DFT results

Within DFT-r2SCAN, the neutral Ti vacancy in ordered Zr0.25Ti0.75N [Pm-3m] (Ti-rich) is found to have a formation energy E_f of 2.6 eV.